| Compound | Symmetry | Method | Vibrational entropy at 50 K [J/(mol K)] | Vibrational entropy at 100 K [J/(mol K)] | Vibrational entropy at 200 K [J/(mol K)] | Vibrational entropy at 298 K [J/(mol K)] | Vibrational entropy at 600 K [J/(mol K)] | Vibrational entropy at 1000 K [J/(mol K)] |
|---|---|---|---|---|---|---|---|---|
| Ba2Sn3O8 | No. 12 | r2SCAN meta-GGA | 26 | 84 | 196 | 290 | 490 | 649 |